Computed values

- Gd2CoAl4Ge2 (space group I4/mmm): PBEsol (remark: other calculations of this phase find no net moment) net moment m per formula unit 14.00 Bohr magnetons